We ran r²SCAN on SrPd₃P in Cm and found that its energy above hull is 11 meV/atom, its cohesive energy is 4.35 eV/atom, its states at Fermi level is 0.28 per eV per atom, its unenhanced Sommerfeld coefficient is 3.35 mJ/(mol K²) and its density is 7.68 g/cm³.
When Li₂Ga₂GeS₆ in Fdd2 is calculated with r²SCAN, the isochoric heat capacity (50 K) is 60 J/(mol K), the isochoric heat capacity (100 K) is 135 J/(mol K), the isochoric heat capacity (200 K) is 214 J/(mol K), the isochoric heat capacity (298 K) is 243 J/(mol K), the isochoric heat capacity (600 K) is 266 J/(mol K) and the isochoric heat capacity (1000 K) is 272 J/(mol K).
We ran r²SCAN+rVV10 on BiGa₂Se₄ in P4/nnc and found that its vibrational entropy (50 K) is 44.1 J/(mol K), its vibrational entropy (100 K) is 109.9 J/(mol K), its vibrational entropy (200 K) is 207.9 J/(mol K), its vibrational entropy (298 K) is 272.3 J/(mol K), its vibrational entropy (600 K) is 391.3 J/(mol K) and its vibrational entropy (1000 K) is 479.5 J/(mol K).
We ran r²SCAN on IrPtGa2 in P4/mmm and found that its energy above hull is 89 meV/atom, its cohesive energy is 5.11 eV/atom, its states at Fermi level is 0.25 per eV per atom, its unenhanced Sommerfeld coefficient is 2.36 mJ/(mol K²), its density is 15.22 g/cm³ and its formation energy with spin-orbit coupling is -0.452 eV/atom.
We ran r²SCAN on Ba₂RhAuZn₆ in Fm3̄m and found that its energy above hull is 80 meV/atom, its cohesive energy is 2.52 eV/atom, its states at Fermi level is 0.40 per eV per atom, its unenhanced Sommerfeld coefficient is 9.4 mJ/(mol K²), its density is 6.79 g/cm³ and its formation energy with spin-orbit coupling is -0.353 eV/atom.
In experiments on FeSe2 (Pnnm), the heat capacity is 72.9 J/(mol K) (298 K). We ran r²SCAN on cubic FeSe₂ and found that its isochoric heat capacity (50 K) is 9.3 J/(mol K), its isochoric heat capacity (100 K) is 35.7 J/(mol K), its isochoric heat capacity (200 K) is 60.6 J/(mol K), its isochoric heat capacity (298 K) is 67.8 J/(mol K), its isochoric heat capacity (600 K) is 72.9 J/(mol K) and its isochoric heat capacity (1000 K) is 74.1 J/(mol K).
We ran PBEsol+DMFT on Hf₂PdAu in Fm3̄m and found that its electronic heat capacity coefficient γ is 9.632 mJ/(mol K²).
When Pt4HgZn3 in P4/mmm is calculated with r²SCAN, harmonic, at constant volume, the harmonic heat capacity at 298 K by r2SCAN is 192.8 J/(mol K).
When LuV6Sn6 in P6/mmm is calculated with r²SCAN, the energy above hull is 0.0 meV/atom, the cohesive energy is 4.24 eV/atom, the states at Fermi level is 0.30 per eV per atom, the unenhanced Sommerfeld coefficient is 9.1 mJ/(mol K²), the density is 8.35 g/cm³ and the formation energy with spin-orbit coupling is -0.241 eV/atom.
When Sc6Sn2C in Fm-3m is calculated with GGA-PBEsol, the lowest optical phonon at the zone centre (negative if imaginary) is 105.0 cm⁻¹, the mean linear thermal expansion coefficient at 300 K is 10.40 10⁻⁶/K, the mean Grüneisen parameter at 300 K is 1.325, the heat capacity at constant pressure at 300 K is 211.95 J/(mol K) and the entropy at 298.15 K is 272.97 J/(mol K).
We ran r²SCAN on Gd₂Ti₄O₁₁ in C2/c and found that its vibrational entropy (50 K) is 19 J/(mol K), its vibrational entropy (100 K) is 73 J/(mol K), its vibrational entropy (200 K) is 201 J/(mol K), its vibrational entropy (298 K) is 314 J/(mol K), its vibrational entropy (600 K) is 566 J/(mol K) and its vibrational entropy (1000 K) is 772 J/(mol K).
We ran r²SCAN+rVV10 on K₄ZrTe₄ in P4₂/nmc and found that its vibrational entropy (50 K) is 99.0 J/(mol K), its vibrational entropy (100 K) is 210.6 J/(mol K), its vibrational entropy (200 K) is 350.1 J/(mol K), its vibrational entropy (298 K) is 436.5 J/(mol K), its vibrational entropy (600 K) is 591.3 J/(mol K) and its vibrational entropy (1000 K) is 705.6 J/(mol K).
When MoW₂VSe₅Te₃ in Pm is calculated with PBEsol+DMFT, the electronic heat capacity coefficient γ is 10.69 mJ/(mol K²).
When RhPd₁₄In in Amm2 is calculated with r²SCAN, the energy above hull is 43 meV/atom, the cohesive energy is 4.16 eV/atom, the states at Fermi level is 1.13 per eV per atom, the unenhanced Sommerfeld coefficient is 42.6 mJ/(mol K²) and the density is 11.68 g/cm³.
When Zr₃Fe₂Cu in P4/mmm is calculated with PBEsol+DMFT, the electronic heat capacity coefficient γ is 12.846 mJ/(mol K²).
We ran r²SCAN on SrPd₁₂ in I4/mmm and found that its energy above hull is 42 meV/atom, its cohesive energy is 4.06 eV/atom, its states at Fermi level is 1.47 per eV per atom, its unenhanced Sommerfeld coefficient is 45.2 mJ/(mol K²) and its density is 10.47 g/cm³.